Calculated properties

Compound	Space group	Theory	Result
orthorhombic ordered W0.5Mo0.5N	Imm2	PET-OMAD-S (machine-learned potential)	cell volume V (8 atoms) 79.93 Å³
rhombohedral ZnGa4P4S	R3m	r²SCAN+rVV10	unit cell volume (hexagonal axes) 1199 Å³; number of formula units Z 6
rhombohedral CoNi3GeSi3	R3	PBEsol	cell volume (hexagonal axes, Z = 3) 270.8 Å³
Sc3ZnO	Pm-3m	vdW-DF-C09	unit cell volume 80.00 Å³; number of atoms in the cell 5
InAlSb2	R3m	PBEsol	volume of the unit cell (hexagonal axes, 12 atoms) 380.3 Å³
orthorhombic NiCu4P2	Cmcm	r²SCAN+rVV10	cell volume V (Z = 20) 1772 Å³; volume per atom 12.66 Å³
La3Co7Pt2	R-3m	r2SCAN	cell volume (hexagonal axes, Z = 3) 605.5 Å³
tetragonal CdGa2	I4/mmm	PET-OMat-S (machine-learned potential)	unit-cell volume (6 atoms) 123.8 Å³; volume per atom 20.63 Å³
hexagonal SnO2	P6_3/mmc	PBEsol	cell volume (12 atoms) 346.0 Å³; volume per atom 28.83 Å³
SbSeBr	R3m	HSE06+D3(BJ)	volume of the conventional unit cell (hexagonal axes) 258.0 Å³; number of atoms in the cell 9; volume per atom 28.66 Å³
rhombohedral KFeO3	R-3m	PBEsol	unit cell volume (hexagonal axes, 30 atoms) 377.2 Å³; volume per atom 12.57 Å³
tetragonal Fe2CoB	I-4	r2SCAN	unit cell volume (32 atoms) 309.1 Å³; volume per atom 9.660 Å³